Crystal  Space group  Method  Result
IrTaBa  P4/nmm  DFT-PBEsol  cell volume 155.6 Å³; number of formula units Z 2
TaSrTlO₄  Cmcm  DFT-HSE06  cell volume 418.0 Å³; number of atoms in the cell 28